DFT results

Within HSE06 with spin–orbit coupling, holes in MgZn3Se4 (I-42m) is found to have a thermoelectric power (TEP) at 300 K with doping of 1e+18 per cubic centimetre of 519 μV/K, a thermoelectric power (TEP) at 300 K with doping of 1e+19 per cubic centimetre of 323 μV/K, a thermoelectric power (TEP) at 300 K with doping of 1e+20 per cubic centimetre of 146 μV/K and a thermoelectric power (TEP) at 300 K with doping of 1e+21 per cubic centimetre of 48 μV/K. Within N12, InCuO (indium copper oxide) (R-3m) is found to have an E_form of -0.3 eV/atom.